Calculated properties

When monoclinic PbSnV2O8 (C2/m) is calculated with r²SCAN, the Vzz(Pb) is -17.7 ×10²¹ V/m², the electric field gradient asymmetry η at the lead nucleus is 0.90, the Vzz(Sn) is 2.01 ×10²¹ V/m², the electric field gradient asymmetry η at the tin nucleus is 0.86, the Vzz(V) is 1.49 ×10²¹ V/m² and the electric field gradient asymmetry η at the vanadium nucleus is 0.45.
We ran r²SCAN on orthorhombic CaPd3Ga5 (Cmcm) and found that its Vzz(Ca) is 1.44 ×10²¹ V/m², its electric field gradient asymmetry η at the calcium nucleus is 0.48, its absolute value of eQV_zz/h at the calcium nucleus is 1.42 MHz and its highest Ca NQR frequency is 0.297 MHz.
When hexagonal Sc2MoB6 (P6/mmm) is calculated with r²SCAN, the Vzz(Sc) is 0.86 ×10²¹ V/m², the electric field gradient asymmetry η at the scandium nucleus is 0.00, the absolute value of eQV_zz/h at the scandium nucleus is 4.59 MHz, the highest Sc NQR frequency is 0.983 MHz, the Vzz(Mo) is 8.89 ×10²¹ V/m² and the electric field gradient asymmetry η at the molybdenum nucleus is 0.00.
When tetragonal SrCo4Si6 (I-42m) is calculated with r²SCAN, the Vzz(Sr) is 9.32 ×10²¹ V/m², the electric field gradient asymmetry η at the strontium nucleus is 0.00, the absolute value of eQV_zz/h at the strontium nucleus is 68.7 MHz, the highest Sr NQR frequency is 11.5 MHz, the Vzz(Co) is -4.01 ×10²¹ V/m² and the electric field gradient asymmetry η at the cobalt nucleus is 0.93.
We ran r²SCAN on Nb4Al (Fmmm) and found that its Vzz(Al) is -2.69 ×10²¹ V/m², its electric field gradient asymmetry η at the aluminum nucleus is 0.20, its absolute value of eQV_zz/h at the aluminum nucleus is 9.52 MHz and its highest Al NQR frequency is 2.83 MHz.
We ran r²SCAN on SrCu5Ga7 (Imm2) and found that its Vzz(Sr) is 1.33 ×10²¹ V/m², its electric field gradient asymmetry η at the strontium nucleus is 0.98, its absolute value of eQV_zz/h at the strontium nucleus is 9.80 MHz and its highest Sr NQR frequency is 1.50 MHz.
We ran r²SCAN on Ca2AsH (P4/nmm) and found that its Vzz(As) is -0.83 ×10²¹ V/m², its electric field gradient asymmetry η at the arsenic nucleus is 0.00, its absolute value of eQV_zz/h at the arsenic nucleus is 6.26 MHz, its highest As NQR frequency is 3.13 MHz, its Vzz(H) is -0.045 ×10²¹ V/m² and its electric field gradient asymmetry η at the hydrogen nucleus is 0.00.
When tetragonal Mg4VPt5 (P4/mmm) is calculated with r²SCAN, the Vzz(V) is 2.70 ×10²¹ V/m², the electric field gradient asymmetry η at the vanadium nucleus is 0.54, the absolute value of eQV_zz/h at the vanadium nucleus is 3.39 MHz and the highest V NQR frequency is 0.704 MHz.
When CsNaBi (P-1) is calculated with r²SCAN+rVV10, the Vzz(Cs) is 3.87 ×10²¹ V/m², the electric field gradient asymmetry η at the cesium nucleus is 0.83, the absolute value of eQV_zz/h at the cesium nucleus is 0.321 MHz, the highest Cs NQR frequency is 0.064 MHz, the Vzz(Na) is 1.26 ×10²¹ V/m² and the electric field gradient asymmetry η at the sodium nucleus is 0.35.
When monoclinic CrTaS4 (P2/m) is calculated with r²SCAN+rVV10, the Vzz(Cr) is 2.52 ×10²¹ V/m², the electric field gradient asymmetry η at the chromium nucleus is 0.68, the absolute value of eQV_zz/h at the chromium nucleus is 9.13 MHz, the highest Cr NQR frequency is 4.91 MHz, the Vzz(Ta) is -13.6 ×10²¹ V/m² and the electric field gradient asymmetry η at the tantalum nucleus is 0.88.
We ran r²SCAN+U on monoclinic CaPuGe2O7 (C2) and found that its Vzz(Ca) is 4.21 ×10²¹ V/m², its electric field gradient asymmetry η at the calcium nucleus is 0.39, its absolute value of eQV_zz/h at the calcium nucleus is 4.15 MHz, its highest Ca NQR frequency is 0.876 MHz, its Vzz(Ge) is 5.49 ×10²¹ V/m² and its electric field gradient asymmetry η at the germanium nucleus is 0.30.
When LaY2Cu2Al7 (R-3m) is calculated with r²SCAN, the Vzz(Cu) is -0.64 ×10²¹ V/m², the electric field gradient asymmetry η at the copper nucleus is 0.00, the absolute value of eQV_zz/h at the copper nucleus is 3.42 MHz and the highest Cu NQR frequency is 1.71 MHz.